- monoclinic O3Y2 [C2/m], hydrogen at an interstitial site: r2SCAN with HSE06 band edges transition level ε(+1/-1) measured from the VBM 3.45 eV, transition level ε(+1/-1) measured down from the CBM 2.16 eV
- trigonal AgAlF6Zn [P-31c], zinc on the silver site: hybrid DFT (HSE06) transition level ε(+1/0) measured from the VBM 3.79 eV, transition level ε(+1/0) measured down from the CBM 0.85 eV, transition level ε(0/-1) measured from the VBM 4.50 eV, transition level ε(0/-1) measured down from the CBM 0.15 eV
- B3 BeTe, tellurium monovacancy: r2SCAN with HSE06 band edges (remark: further charges may be stable) transition level ε(+2/+1) measured from the VBM 1.12 eV, transition level ε(+2/+1) measured down from the CBM 1.58 eV, transition level ε(+1/0) measured from the VBM 1.42 eV, transition level ε(+1/0) measured down from the CBM 1.27 eV, transition level ε(0/-2) measured from the VBM 2.09 eV, transition level ε(0/-2) measured down from the CBM 0.60 eV
- columbite MgNb2O6, oxygen monovacancy, Wyckoff position 8d at (0.08, 0.12, 0.59): r2SCAN with HSE06 band edges (remark: further charges may be stable) transition level ε(+2/+1) measured from the VBM 3.57 eV
- monoclinic GeO6Se2 [P2_1/c], oxygen monovacancy, at (0.28, 0.16, 0.98) on a 4e lattice site: r2SCAN with HSE06 band edges transition level ε(+2/+1) measured from the VBM 1.73 eV, transition level ε(+2/+1) measured down from the CBM 4.09 eV, transition level ε(+1/0) measured from the VBM 2.51 eV, transition level ε(+1/0) measured down from the CBM 3.31 eV, transition level ε(0/-1) measured from the VBM 4.61 eV, transition level ε(0/-1) measured down from the CBM 1.22 eV
- tetragonal Al2BaTe4 [P4/nbm], tellurium on the aluminum site, 2d site at (0.75, 0.25, 0.5): hybrid DFT (HSE06) transition level ε(+2/+1) measured from the VBM 0.03 eV, transition level ε(+2/+1) measured down from the CBM 2.22 eV, transition level ε(+1/0) measured from the VBM 1.10 eV, transition level ε(+1/0) measured down from the CBM 1.15 eV, transition level ε(0/-1) measured from the VBM 1.46 eV, transition level ε(0/-1) measured down from the CBM 0.80 eV
- K2LiInAs2 [Cmce], V on Li's site: r2SCAN+rVV10 with HSE06 band edges transition level ε(+2/+1) measured from the VBM 0.46 eV, transition level ε(+2/+1) measured down from the CBM 0.95 eV, transition level ε(+1/0) measured from the VBM 1.27 eV, transition level ε(+1/0) measured down from the CBM 0.14 eV
- beta-Ga2O3, silicon-hydrogen pair (Si(Ga)–H(i)): DFT (r2SCAN) transition level ε(+2/0) measured from the VBM 3.07 eV
- cubic O2Zn [Pa-3], hydrogen at an interstitial site: hybrid DFT (HSE06) transition level ε(+1/0) measured from the VBM 0.49 eV, transition level ε(+1/0) measured down from the CBM 3.98 eV, transition level ε(0/-1) measured from the VBM 0.99 eV, transition level ε(0/-1) measured down from the CBM 3.48 eV
- cubic AlGa3N4 [P-43m], gallium monovacancy: hybrid DFT (HSE06) (remark: further charges may be stable) transition level ε(+3/+1) measured from the VBM 0.80 eV, transition level ε(+3/+1) measured down from the CBM 2.83 eV, transition level ε(+1/0) measured from the VBM 0.91 eV, transition level ε(+1/0) measured down from the CBM 2.72 eV, transition level ε(0/-1) measured from the VBM 1.70 eV, transition level ε(0/-1) measured down from the CBM 1.93 eV
- Zr2Pt2GaSb [I-42d], Sb vacancy: DD-RSH-CAM transition level ε(+1/0) measured from the VBM 0.52 eV, transition level ε(+1/0) measured down from the CBM 0.70 eV, transition level ε(0/-1) measured from the VBM 0.72 eV, transition level ε(0/-1) measured down from the CBM 0.50 eV, transition level ε(-1/-2) measured from the VBM 0.93 eV, transition level ε(-1/-2) measured down from the CBM 0.28 eV
- amorphous SnO2, Al on Sn's site, mean over sites: DFT (r2SCAN) (remark: the same calculation in HSE06 failed its lab check; a learned potential made the glass) transition level ε(0/-1) measured from the VBM 0.26 eV